First-principles data

DFT-PBEsol run on Ir2Pt2Ni3 in C2/m finished: magnetic moment = 1.58 μB per formula unit
DFT-r2SCAN run on monoclinic La₂Cu₂O₅ in C2/c, monoclinic finished: magnetic moment = 0.00 μB per formula unit